Within r2SCAN, Dy4Ni3Ir [Pmm2] is found to have an intraband plasma energy at the r2SCAN level of 3.89 eV, a 300 K resistivity of 8-nm-wide square nanowires calculated with the r²SCAN functional of 34.2 μΩ·cm, a phonon-limited electrical resistivity at 77 K from the Ziman formula of 6.97 μΩ·cm, a Drude mean free time of electrons at 300 K from the r2SCAN functional of 9.5 fs, a temperature coefficient of resistivity (TCR) due to electron-phonon scattering at 300 K, calculated with r2SCAN of 0.346 % per K and a maximum-to-minimum directional resistivity ratio from the r²SCAN functional of 2.51.